{"formula": "tetragonal Cs2SBr4", "sg": "P4/mmm", "xc": "r2SCAN+rVV10", "cell volume per atom [Å³ per atom]": 41}
{"formula": "SnS with 10^19.3 thallium dopant atoms per cubic centimetre, synthesized at 650 °C with the anion share set to 1", "xc": "r2SCAN", "base-10 logarithm of the hole concentration per cm³": 20.34, "log10 of the compensating charge concentration in cm⁻³": 15.44, "log10 dopant solubility [cm^-3]": 20.58, "dopant supersaturation [eV]": -0.327}
{"formula": "orthorhombic CuNbI6", "sg": "Amm2", "xc": "r2SCAN+rVV10", "magnetic moment per atom [μB per atom]": 0.0}
{"formula": "Ba2ZrTiO6", "sg": "P4/mmm", "case": "+3% uniaxial strain along [110]", "xc": "DFT-PBEsol", "reciprocal of the direction-averaged inverse hole effective mass [m₀]": 1.281, "strain energy per atom [meV/atom]": 9.147, "uniaxial stress (+ tensile, − compressive) [GPa]": 7.335}
{"formula": "monoclinic FeCoO4", "sg": "P2/m", "case": "2D sheet, 2 layers", "xc": "optB88-vdW", "cleavage energy E_cl [J m⁻²]": 0.5}
{"formula": "tetragonal YOs2Si2(001) surface", "sg": "I4/mmm", "case": "another cut", "xc": "r2SCAN+rVV10", "surface energy per unit area [J m⁻²]": 2.0}
{"formula": "orthorhombic Sr6PtHg3", "sg": "Immm", "xc": "DFT (r2SCAN)", "cell volume per atom [Å³ per atom]": 34}
{"formula": "monoclinic Hf3SnO8", "sg": "P2", "xc": "hybrid DFT (HSE06)", "theoretical electronic band gap [eV]": 5.5}